Computed values

Q: What does r2SCAN give for Ga4Ba (I4/mmm)?
A: The constant-volume heat capacity at 50 K is 53.5 J/(mol K), the constant-volume heat capacity at 100 K is 96.0 J/(mol K), the constant-volume heat capacity at 200 K is 116.0 J/(mol K), the constant-volume heat capacity at 298 K is 121.0 J/(mol K), the constant-volume heat capacity at 600 K is 123.5 J/(mol K) and the constant-volume heat capacity at 1000 K is 124.5 J/(mol K).

Experimentally, CoBr2 (P-3m1) has a heat capacity of 79.5 J/(mol K) (298 K).
Q: What does r2SCAN+U+rVV10 give for CoBr2 (P-3m1)?
A: The constant-volume heat capacity at 50 K is 29.4 J/(mol K), the constant-volume heat capacity at 100 K is 55.5 J/(mol K), the constant-volume heat capacity at 200 K is 69.0 J/(mol K), the constant-volume heat capacity at 298 K is 72.0 J/(mol K), the constant-volume heat capacity at 600 K is 74.1 J/(mol K) and the constant-volume heat capacity at 1000 K is 74.7 J/(mol K).

Task: estimate the r2SCAN result for Na4GeO4 (P-1).
Answer: constant-volume heat capacity at 50 K 27.9 J/(mol K), constant-volume heat capacity at 100 K 87.3 J/(mol K), constant-volume heat capacity at 200 K 153.9 J/(mol K), constant-volume heat capacity at 298 K 182.7 J/(mol K), constant-volume heat capacity at 600 K 211.5 J/(mol K) and constant-volume heat capacity at 1000 K 219.6 J/(mol K)

Q: What does r2SCAN give for Ti(PO4)F (C2/c)?
A: The constant-volume heat capacity at 50 K is 13.3 J/(mol K), the constant-volume heat capacity at 100 K is 42.7 J/(mol K), the constant-volume heat capacity at 200 K is 89.6 J/(mol K), the constant-volume heat capacity at 298 K is 116.2 J/(mol K), the constant-volume heat capacity at 600 K is 152.6 J/(mol K) and the constant-volume heat capacity at 1000 K is 165.9 J/(mol K).

Q: What does r2SCAN give for Cd2BiSbO6 (R3)?
A: The constant-volume heat capacity at 50 K is 50 J/(mol K), the constant-volume heat capacity at 100 K is 104 J/(mol K), the constant-volume heat capacity at 200 K is 172 J/(mol K), the constant-volume heat capacity at 298 K is 205 J/(mol K), the constant-volume heat capacity at 600 K is 236 J/(mol K) and the constant-volume heat capacity at 1000 K is 245 J/(mol K).

Task: estimate the r2SCAN result for LaBa2O3 (Immm).
Answer: constant-volume heat capacity at 50 K 42.6 J/(mol K), constant-volume heat capacity at 100 K 88.8 J/(mol K), constant-volume heat capacity at 200 K 127.2 J/(mol K), constant-volume heat capacity at 298 K 138.6 J/(mol K), constant-volume heat capacity at 600 K 147.0 J/(mol K) and constant-volume heat capacity at 1000 K 148.8 J/(mol K)

Q: What does r2SCAN give for Al2CS (P-4m2)?
A: The constant-volume heat capacity at 50 K is 4.8 J/(mol K), the constant-volume heat capacity at 100 K is 23.2 J/(mol K), the constant-volume heat capacity at 200 K is 55.2 J/(mol K), the constant-volume heat capacity at 298 K is 72.8 J/(mol K), the constant-volume heat capacity at 600 K is 91.2 J/(mol K) and the constant-volume heat capacity at 1000 K is 96.4 J/(mol K).

Task: estimate the r2SCAN+rVV10 result for In2BaTe2S2 (Cccm).
Answer: constant-volume heat capacity at 50 K 78.4 J/(mol K), constant-volume heat capacity at 100 K 126.7 J/(mol K), constant-volume heat capacity at 200 K 158.2 J/(mol K), constant-volume heat capacity at 298 K 166.6 J/(mol K), constant-volume heat capacity at 600 K 172.2 J/(mol K) and constant-volume heat capacity at 1000 K 173.6 J/(mol K)

Task: estimate the r2SCAN+rVV10 result for Cu2MoSe4 (P-42m).
Answer: constant-volume heat capacity at 50 K 57.4 J/(mol K), constant-volume heat capacity at 100 K 110.6 J/(mol K), constant-volume heat capacity at 200 K 151.2 J/(mol K), constant-volume heat capacity at 298 K 163.1 J/(mol K), constant-volume heat capacity at 600 K 171.5 J/(mol K) and constant-volume heat capacity at 1000 K 173.6 J/(mol K)

Task: estimate the r2SCAN+U result for Co2CaF6 (P-31m).
Answer: constant-volume heat capacity at 50 K 33.3 J/(mol K), constant-volume heat capacity at 100 K 92.7 J/(mol K), constant-volume heat capacity at 200 K 165.6 J/(mol K), constant-volume heat capacity at 298 K 193.5 J/(mol K), constant-volume heat capacity at 600 K 216.0 J/(mol K) and constant-volume heat capacity at 1000 K 221.4 J/(mol K)

Task: estimate the r2SCAN result for GaLa3OS5 (Pnma).
Answer: constant-volume heat capacity at 50 K 62 J/(mol K), constant-volume heat capacity at 100 K 139 J/(mol K), constant-volume heat capacity at 200 K 206 J/(mol K), constant-volume heat capacity at 298 K 228 J/(mol K), constant-volume heat capacity at 600 K 244 J/(mol K) and constant-volume heat capacity at 1000 K 247 J/(mol K)

Task: estimate the r2SCAN result for TlNaO2 (R-3m).
Answer: constant-volume heat capacity at 50 K 18.4 J/(mol K), constant-volume heat capacity at 100 K 45.2 J/(mol K), constant-volume heat capacity at 200 K 75.6 J/(mol K), constant-volume heat capacity at 298 K 87.2 J/(mol K), constant-volume heat capacity at 600 K 96.4 J/(mol K) and constant-volume heat capacity at 1000 K 98.4 J/(mol K)

Task: estimate the r2SCAN result for ZrHf2GeO8 (I-42m).
Answer: constant-volume heat capacity at 50 K 31 J/(mol K), constant-volume heat capacity at 100 K 86 J/(mol K), constant-volume heat capacity at 200 K 170 J/(mol K), constant-volume heat capacity at 298 K 220 J/(mol K), constant-volume heat capacity at 600 K 274 J/(mol K) and constant-volume heat capacity at 1000 K 289 J/(mol K)

Q: What does r2SCAN give for MgZn2CrN4 (Pmn21)?
A: The constant-volume heat capacity at 50 K is 19.2 J/(mol K), the constant-volume heat capacity at 100 K is 55.2 J/(mol K), the constant-volume heat capacity at 200 K is 110.4 J/(mol K), the constant-volume heat capacity at 298 K is 144.0 J/(mol K), the constant-volume heat capacity at 600 K is 181.6 J/(mol K) and the constant-volume heat capacity at 1000 K is 192.8 J/(mol K).

Task: estimate the r2SCAN+U result for WAlCa2O6 (P2_1/c).
Answer: constant-volume heat capacity at 50 K 20 J/(mol K), constant-volume heat capacity at 100 K 71 J/(mol K), constant-volume heat capacity at 200 K 148 J/(mol K), constant-volume heat capacity at 298 K 189 J/(mol K), constant-volume heat capacity at 600 K 230 J/(mol K) and constant-volume heat capacity at 1000 K 242 J/(mol K)

Q: What does r2SCAN+rVV10 give for Cd4Se3S (Pmn2_1)?
A: The constant-volume heat capacity at 50 K is 84.0 J/(mol K), the constant-volume heat capacity at 100 K is 142.4 J/(mol K), the constant-volume heat capacity at 200 K is 180.8 J/(mol K), the constant-volume heat capacity at 298 K is 190.4 J/(mol K), the constant-volume heat capacity at 600 K is 197.6 J/(mol K) and the constant-volume heat capacity at 1000 K is 198.4 J/(mol K).

Q: What does r2SCAN give for AuBe5-type Ni5Zr?
A: The constant-volume heat capacity at 50 K is 33.0 J/(mol K), the constant-volume heat capacity at 100 K is 85.2 J/(mol K), the constant-volume heat capacity at 200 K is 126.0 J/(mol K), the constant-volume heat capacity at 298 K is 138.0 J/(mol K), the constant-volume heat capacity at 600 K is 146.4 J/(mol K) and the constant-volume heat capacity at 1000 K is 148.8 J/(mol K).

Task: estimate the r2SCAN+rVV10 result for Sr4SbNTe (Cmcm).
Answer: constant-volume heat capacity at 50 K 80.5 J/(mol K), constant-volume heat capacity at 100 K 129.5 J/(mol K), constant-volume heat capacity at 200 K 157.5 J/(mol K), constant-volume heat capacity at 298 K 165.9 J/(mol K), constant-volume heat capacity at 600 K 172.2 J/(mol K) and constant-volume heat capacity at 1000 K 173.6 J/(mol K)

Task: estimate the r2SCAN+U result for Sr2NiB2O6 (C2/m).
Answer: constant-volume heat capacity at 50 K 29 J/(mol K), constant-volume heat capacity at 100 K 87 J/(mol K), constant-volume heat capacity at 200 K 153 J/(mol K), constant-volume heat capacity at 298 K 188 J/(mol K), constant-volume heat capacity at 600 K 239 J/(mol K) and constant-volume heat capacity at 1000 K 260 J/(mol K)

Task: estimate the r2SCAN result for Nd2MoO10Se2 (P-1).
Answer: constant-volume heat capacity at 50 K 58 J/(mol K), constant-volume heat capacity at 100 K 140 J/(mol K), constant-volume heat capacity at 200 K 236 J/(mol K), constant-volume heat capacity at 298 K 286 J/(mol K), constant-volume heat capacity at 600 K 344 J/(mol K) and constant-volume heat capacity at 1000 K 363 J/(mol K)

Task: estimate the r2SCAN result for NbCuTe2 (P2_1/m).
Answer: constant-volume heat capacity at 50 K 35.6 J/(mol K), constant-volume heat capacity at 100 K 70.8 J/(mol K), constant-volume heat capacity at 200 K 90.8 J/(mol K), constant-volume heat capacity at 298 K 95.6 J/(mol K), constant-volume heat capacity at 600 K 98.8 J/(mol K) and constant-volume heat capacity at 1000 K 99.2 J/(mol K)

Task: estimate the r2SCAN+rVV10 result for La2Te4SeS (Amm2).
Answer: constant-volume heat capacity at 50 K 92.8 J/(mol K), constant-volume heat capacity at 100 K 156.8 J/(mol K), constant-volume heat capacity at 200 K 187.2 J/(mol K), constant-volume heat capacity at 298 K 193.6 J/(mol K), constant-volume heat capacity at 600 K 198.4 J/(mol K) and constant-volume heat capacity at 1000 K 199.2 J/(mol K)

Task: estimate the r2SCAN result for Y4CaS7 (Cm).
Answer: constant-volume heat capacity at 50 K 66 J/(mol K), constant-volume heat capacity at 100 K 164 J/(mol K), constant-volume heat capacity at 200 K 251 J/(mol K), constant-volume heat capacity at 298 K 275 J/(mol K), constant-volume heat capacity at 600 K 293 J/(mol K) and constant-volume heat capacity at 1000 K 298 J/(mol K)

Q: What does r2SCAN+U give for Mn2CoSr4O9 (P1)?
A: The constant-volume heat capacity at 50 K is 59 J/(mol K), the constant-volume heat capacity at 100 K is 149 J/(mol K), the constant-volume heat capacity at 200 K is 264 J/(mol K), the constant-volume heat capacity at 298 K is 320 J/(mol K), the constant-volume heat capacity at 600 K is 376 J/(mol K) and the constant-volume heat capacity at 1000 K is 390 J/(mol K).